Computed values

ordered Ga0.4Al0.6Sb (R3m) / PBEsol / lowest q = 0 optical phonon frequency ν_opt (minus sign if imaginary): 33.96 cm^-1 / direction-averaged lattice contribution to the thermal conductivity at 300 K: 27.00 W m⁻¹ K⁻¹ / in-plane (⊥ c) lattice thermal conductivity at 300 K: 29.50 W m⁻¹ K⁻¹ / κ_L along the c axis at 300 K: 21.98 W m⁻¹ K⁻¹ / isotopically pure lattice thermal conductivity κ_pure at 300 K, averaged over x, y and z: 27.46 W m⁻¹ K⁻¹
Ag6TeSe6 (R-3m) / PBEsol / lowest q = 0 optical phonon frequency ν_opt (minus sign if imaginary): 11.19 cm^-1
CoSi (Pnma), +1% axial strain along [010] at fixed cross-section / SevenNet-0 (machine-learned potential) / lowest q = 0 optical phonon frequency ν_opt (minus sign if imaginary): 122.0 cm^-1
NiCo2RuSi8 (P4/mmm) / PET-OMat-S (machine-learned potential) / lowest q = 0 optical phonon frequency ν_opt (minus sign if imaginary): 147.8 cm^-1